## La2O3 glass, phosphorus substitutional on lanthanum, ⟨…⟩ over sites
HSE06 hybrid DFT results
remark: this method failed its lab check; a learned potential made the glass
(0/+2) level relative to the valence band maximum: 3.09 eV
(0/+2) level's depth below the conduction band minimum: 1.63 eV

## calcium ferrite-type CaAl2O4
the RPA on the bulk modulus (on r2SCAN's orbitals) results
B_RPA: 205 GPa